Within rVV10, W5B21 (P63/m) (remark: in the model cell's axes, which needn't be the real crystal's) is found to have an elastic modulus C$_{11}$ of 604 GPa, an elastic modulus C$_{12}$ of 105 GPa, an elastic modulus C$_{13}$ of 142 GPa, an elastic modulus C$_{33}$ of 521 GPa, an elastic modulus C$_{44}$ of 255 GPa and an elastic modulus C$_{66}$ of 250 GPa.
Within PET-MAD-S 1.6 (machine-learned potential), AuCd4 (I4/mmm) (remark: doubtful: the cell is unstable against strain in DFT) is found to have an elastic modulus C$_{11}$ of 59.88 GPa, an elastic modulus C$_{12}$ of 63.50 GPa, an elastic modulus C$_{13}$ of 55.64 GPa, an elastic modulus C$_{33}$ of 73.49 GPa and an elastic modulus C$_{44}$ of -4.72 GPa.
tetragonal HfTaSi$_{2}$ (P4/mmm, no. 123) was studied in DFT-PBEsol (remark: doubtful: the cell is unstable against strain in DFT), where its elastic modulus C$_{11}$ equals 118.5 GPa, its elastic modulus C$_{12}$ equals 234.4 GPa, its elastic modulus C$_{13}$ equals 134.3 GPa, its elastic modulus C$_{33}$ equals 261.6 GPa and its elastic modulus C$_{44}$ equals 56.27 GPa.
Within DFT-r2SCAN, cubic MgCl$_{2}$ (magnesium chloride) (Fm-3m, no. 225) (remark: doubtful: the cell is unstable against strain in DFT) is found to have an elastic modulus C$_{11}$ of 150.6 GPa, an elastic modulus C$_{12}$ of 5.39 GPa and an elastic modulus C$_{44}$ of -17.59 GPa.
Within PET-OMat-S (machine-learned potential), rhombohedral La$_{2}$Cu (R-3m, no. 166) (remark: doubtful: the cell is unstable against strain in DFT) is found to have an elastic modulus C$_{11}$ of 29.12 GPa, an elastic modulus C$_{12}$ of 29.30 GPa, an elastic modulus C$_{13}$ of 23.09 GPa, an elastic modulus C$_{33}$ of 28.76 GPa and an elastic modulus C$_{44}$ of 13.58 GPa.
trigonal AgLiCdO$_{2}$ (P3m1, no. 156) was studied in DFT-PBEsol (remark: doubtful: the cell is unstable against strain in DFT), where its elastic modulus C$_{11}$ equals 82.66 GPa, its elastic modulus C$_{12}$ equals 90.54 GPa, its elastic modulus C$_{13}$ equals 82.06 GPa, its elastic modulus C$_{33}$ equals 138.4 GPa and its elastic modulus C$_{44}$ equals -3.63 GPa.
Within DFT-r2SCAN, rhombohedral Pb$_{4}$PtS$_{4}$Se (R-3m, no. 166) is found to have an elastic modulus C$_{11}$ of -290.7 GPa, an elastic modulus C$_{12}$ of 437.5 GPa, an elastic modulus C$_{13}$ of 57.46 GPa, an elastic modulus C$_{33}$ of 83.41 GPa and an elastic modulus C$_{44}$ of 1.84 GPa.